crystal; symmetry; functional; result; measured
pyrite-type NiS2; Pa-3; DFT (PBEsol); "wavenumber of the lowest-lying optical phonon at the Brillouin zone centre (negative if imaginary) 131.6 cm^-1; linear CTE α_avg (300 K) 10.28 ppm/°C; heat-capacity-weighted average of the mode Grüneisen parameters at room temperature 1.428; heat capacity at constant pressure (300 K) 69.27 J/(mol K); S(298.15 K) 77.61 J/(mol K)"; heat capacity = 70.6 J/(mol K) (298 K), standard entropy = 72 J/(mol K) (298 K)
HfN; P63/mmc; DFT (r2SCAN); "wavenumber of the lowest-lying optical phonon at the Brillouin zone centre (negative if imaginary) 130.6 cm^-1; linear CTE α_avg (300 K) 6.007 ppm/°C; basal-plane linear expansion coefficient α⊥ at room temperature 5.492 ppm/°C; linear expansion coefficient α∥c at room temperature 7.036 ppm/°C; heat-capacity-weighted average of the mode Grüneisen parameters at room temperature 1.823; heat capacity at constant pressure (300 K) 39.44 J/(mol K)"; "HfN (Fm-3m): heat capacity = 39.4 J/(mol K) (298.15 K); HfN (cubic B1, Fm-3m): linear thermal expansion coefficient = 6.9 10⁻⁶/K (273 to 1273 K)"